Simulation summary

Formula; Symmetry; Method; Cell volume per atom [Å3/atom]
Ba₅Mg₁₉Si₁₂; P-62m, #189; DFT (r2SCAN); 23